Simulation summary

At the non-SCC DFTB (tight binding) level, silica (Pccn, orthorhombic) shows a volume of the conventional unit cell of 313.2 Å³ and a number of formula units Z of 8.

At the r²SCAN+U+rVV10 level, CoTcCl5 (C2/m) shows a volume of the conventional unit cell of 624.4 Å³ and a number of atoms in the cell of 28.

At the GGA-PBEsol level, CrP4 (C2/c) shows a volume of the conventional unit cell of 289.4 Å³ and a number of atoms in the cell of 20.

At the PBE+D3(BJ) level, SrAu<sub>2</sub> (P6/mmm, hexagonal) shows a volume of the conventional unit cell (Z = 1) of 74.72 Å³.